AlTi4N2 [Cmcm]; DFT-r2SCAN; elastic constant (C44): 106 GPa; elastic constant (C55): 146 GPa; elastic constant (C66): 167 GPa
Li7Ba2 [R-3m]; DFT-r2SCAN; interband ε2 (3 eV): 1.6; interband ε2 (5 eV): 0.81
LaAsTe [Pnma]; HSE06 + SOC; undoped Seebeck coefficient (a, 600 K): 46 μV/K; undoped Seebeck coefficient (a, 900 K): 56 μV/K; undoped Seebeck coefficient (b, 300 K): -136 μV/K; undoped Seebeck coefficient (b, 600 K): -56 μV/K; undoped Seebeck coefficient (b, 900 K): -36 μV/K
single-layer MoTe2 contacted by Ru(0001); r2SCAN+rVV10; unrelaxed work of separation: 1.62 J/m²; spacing: 2.50 Å; work function of the contact: 5.19 eV; change of vacuum level on adding the sheet: -0.825 eV
Pmn21 WTe2(001) on F-43m AlSb(110); r2SCAN+rVV10; shortest distance across: 3.78 Å; interface dipole: 0.00847 eV
Mg2Zn2CdO5 [Cm]; MACE-MPA-0 (machine-learned potential); shear modulus (Hill average): 37.23 GPa; Young's modulus (Hill average): 100.3 GPa; highest zone-centre vibration of the computed cell: 541.2 cm⁻¹; energy of mixing from Mg2Zn3O5 and Mg2Cd3O5 in the Imm2 structure: 3.958 meV/atom; Poisson's ratio (Hill average): 0.346; longitudinal speed of sound in a polycrystal: 5.800 km/s
PdCrHf2 [P4/mmm]; DFT-r2SCAN; bulk modulus: 132 GPa
monoclinic zinc tungstate, sulfur substitutional on oxygen (S_O) (2-fold site), 1 in 16; r2SCAN+D3(BJ)-ATM (remark: doubtful: it includes the strain energy of another functional's geometry); substitution energy: 3.71 eV
IrY3O [Cmcm], (100) face, 7.3 Å film; DFT-r2SCAN; density of states within about 0.2 eV of the Fermi level: 0.577 states/eV per atom
Al2AgKS4 [I-42m]; DFT-r2SCAN; mean electronic relative permittivity: 4.394; long-wavelength refractive index (mean over directions): 2.096; birefringence (extraordinary less ordinary index): 0.087
Sn3Y4 [I-43d]; DFT-r2SCAN; sunlight absorbed by an opaque piece: 50 %; daylight through a 10 nm film: 32 %; mean interband ε2 from 800 to 2500 nm: 28
LaVS4 [P4/nbm]; r2SCAN+rVV10; volume: 23.4 Å³ per atom
Y2LaK3Te6 [C2/m]; r2SCAN+rVV10; electrons per atom (filled shells, Te 5s): 1.7; band centre from the valence band top (filled shells, Te 5s): -9.94 eV; electrons per atom (filled shells, Te 5p): 4.8; band centre from the valence band top (filled shells, Te 5p): -1.52 eV
Rh3Ca2O8 [C2/m], (31-1) face, top layer 2 O, then Rh, from the bulk band edges; DFT-r2SCAN; surface ionization energy: 5.16 eV
NbLaCa2O6 [R3], magnesium substitutional on lanthanum (Mg_La); r2SCAN with HSE06 band edges (remark: further charges may be stable); emission width at 300 K (electron capture at charge 0): 0.72 eV
BaSr2P2O8 [R-3m]; DFT-r2SCAN; mean phonon frequency (Ba): 113 cm-1; mean phonon frequency (Sr): 124 cm-1; mean phonon frequency (P): 638 cm-1; mean phonon frequency (O): 481 cm-1
Sc6RuIr5 [Cmmm]; DFT-r2SCAN; calculated band gap: 0.00 eV
BiAg2ScS4 [P2/m]; DFT-r2SCAN (remark: doubtful); electron effective mass: 0.24 electron masses
BaSi7N10 [Pc], oxygen substitutional on nitrogen (O_N), site 2a at 0.22 0.16 0.34, in the growth that favours it most; r2SCAN with HSE06 band edges; formation energy with Fermi level at valence band top (charge +1): -2.17 eV; formation energy with Fermi level at valence band top (charge 0): 2.21 eV; formation energy with Fermi level at valence band top (charge -1): 6.36 eV
ZrSrSi3O9 [P-6c2], at 300 K; DFT-r2SCAN; lattice thermal conductivity (a): 2.7 W/(m K); lattice thermal conductivity (b): 2.7 W/(m K); lattice thermal conductivity (c): 4.0 W/(m K)
Fe2UGe2 [I4/mmm]; DFT-r2SCAN; states at the Fermi level: 0.59 per eV per atom
MgPd5Al4 [P4/mmm]; PET-OMat-S (machine-learned potential); lowest optical phonon at the zone centre (negative if imaginary): 56.42 cm⁻¹
AmFe2Ra3O9 [P-3m1]; r2SCAN+U; electron density of states mass: 13 m_e; effective density of conduction states at 300 K: 1.2e+21 per cm³; distance to the next conduction band of its spin: 0.78 eV; hole mass: 35 m_e; hole density of states mass: 19 m_e; effective density of valence states at 300 K: 2.2e+21 per cm³
AlPO4 [P21], electrons; HSE06 + SOC; highest power factor over relaxation time (600 K): 8.7 ×10¹⁰ W/(m K² s); highest power factor over relaxation time (900 K): 16 ×10¹⁰ W/(m K² s)